Calculated properties

At the r²SCAN level, Sn3InZn4Ba2 (space group P-4m2, no. 115) shows a density of 6.58 g/cm³.

According to r²SCAN, Pt9Pd9Fe8 (space group P4/m, no. 83) has a density of 14.05 g/cm³, an energy above competing phases of 7 meV/atom, a cohesive energy of 5.06 eV/atom and a states at Fermi level of 0.62 per eV per atom.

According to r2SCAN+rVV10, LaSbTe3 (space group Cmcm) has a density of 6.41 g/cm³, an energy above competing phases of 71 meV/atom and a cohesive energy of 3.86 eV/atom.

According to r2SCAN+rVV10, non-crystalline Si–La–O–N (31.2 at.% Si, 10.4 at.% La, 19.3 at.% O and 39.1 at.% N) (remark: a learned potential made the glass) has a density of 4.10 g/cm³.

Experimentally, LaTe3 (Cmcm) has a density of 6.88 g/cm³ (orthorhombic (pseudotetragonal)). According to r2SCAN+rVV10, LaTe3 (space group Cmcm, no. 63) has a density of 6.70 g/cm³, an energy above competing phases of -12 meV/atom, a cohesive energy of 4.19 eV/atom and a states at Fermi level of 0.20 per eV per atom.

According to r2SCAN+rVV10, C4H12NBr (space group P4/nmm, no. 129) has a density of 1.67 g/cm³, an energy above competing phases of 104 meV/atom and a cohesive energy of 3.86 eV/atom.

According to r²SCAN, TiHf4N4 (space group I4/m, no. 87) has a density of 12.14 g/cm³, an energy above competing phases of 52 meV/atom, a cohesive energy of 7.24 eV/atom and a states at Fermi level of 0.38 per eV per atom.

At the r²SCAN level, Pd4MgBa2As3 (space group P-4m2, no. 115) shows a density of 7.43 g/cm³.

At the r2SCAN+rVV10 level, non-crystalline Si19.2Y10.8Al6.1O63.8 (remark: a learned potential made the glass) shows a density of 3.37 g/cm³.

At the LAK level, Zn2Gd5As3O5 (space group P3m1, no. 156) shows a density of 7.47 g/cm³.

According to r²SCAN, ZrY3N4 (space group Cmmm, no. 65) has a density of 6.21 g/cm³, an energy above competing phases of 6 meV/atom, a cohesive energy of 6.62 eV/atom and a states at Fermi level of 0.15 per eV per atom.

According to r2SCAN+rVV10, non-crystalline La34.4Ti4.7O60.9 (remark: a learned potential made the glass) has a density of 6.06 g/cm³.

According to r2SCAN+rVV10, EuZn2Sb2 (space group P-3m1) has a density of 6.75 g/cm³, an energy above competing phases of -13 meV/atom, a cohesive energy of 2.86 eV/atom and a states at Fermi level of 0.12 per eV per atom.

At the r2SCAN+rVV10 level, Zn4SeS3 (space group R3m, no. 160) shows a density of 4.51 g/cm³, an energy above competing phases of 9 meV/atom and a cohesive energy of 3.26 eV/atom.

According to r²SCAN, IrFe2Si (space group F-43m, no. 216) has a density of 11.3 g/cm³.

In experiments on SnMg2S4 (orthorhombic, Pnma), the density is 3.237 g/cm³ (single crystal, calculated from X-ray cell). At the r2SCAN+rVV10 level, SnMg2S4 (space group I-4, no. 82) shows a density of 2.89 g/cm³ and a cohesive energy of 3.87 eV/atom.

According to r²SCAN, a-ZrNbSiP (atomic ratio Zr:Nb:Si:P = 62:22:6:10) (remark: a learned potential made the glass) has a density of 6.633 g/cm³, a mean coordination of 12.08, a mean bond length of 3.084 Å and a formation energy of -0.307 eV/atom.

At the a learned potential level, amorphous Si95Sc5 oxide shows a density of 2.204 g/cm³, a number density of 65.234 atoms/nm³ and a mean coordination of the cations of 4.039.

According to r²SCAN, MnBSn (space group P21/m, no. 11) has a density of 7.888 g/cm³, a mean distance to the nearest neighbour of 2.093 Å, a lattice constant a of 4.585 Å, a lattice constant b of 3.088 Å, a lattice constant c of 5.540 Å and a β of the conventional cell of 98.06 °.

According to r2SCAN+rVV10, CuGePS (space group Pca21, no. 29) has a density of 4.46 g/cm³, an energy above competing phases of 8 meV/atom and a cohesive energy of 3.99 eV/atom.

According to r2SCAN+rVV10, Ra2Ba4Au3Sb3 (space group P-3m1) has a density of 7.66 g/cm³, an energy above competing phases of 16 meV/atom and a cohesive energy of 3.74 eV/atom.

At the r²SCAN level, LuNaAs2O7 (space group C2, no. 5) shows a density of 4.971 g/cm³, a mean distance to the nearest neighbour of 1.779 Å, a lattice constant a of 7.072 Å, a lattice constant b of 9.025 Å, a lattice constant c of 4.923 Å and a β of the conventional cell of 102.1 °.

According to HSE06+D3, P2Te2S (space group R-3m, no. 166) has a density of 5.144 g/cm³, a mean distance to the nearest neighbour of 2.615 Å, a lattice constant a of 3.720 Å, a lattice constant c of 28.21 Å and a mean distance from the P site to its 6 nearest neighbours of 2.621 Å.

At the r2SCAN+rVV10 level, MoBi2Te2 (space group R-3m, no. 166) shows a density of 8.30 g/cm³, an energy above competing phases of 180 meV/atom, a cohesive energy of 3.24 eV/atom and a states at Fermi level of 0.426 per eV per atom.